1. Ba2NiOsO6 (space group Fm-3m): r2SCAN+U Im ε_inter at ħω = 0.5 eV 1.3, Im ε_inter at ħω = 0.75 eV 0.08, Im ε_inter at ħω = 1 eV 0.00, Im ε_inter at ħω = 1.25 eV 0.00, Im ε_inter at ħω = 1.5 eV 0.04, Im ε_inter at ħω = 2 eV 0.46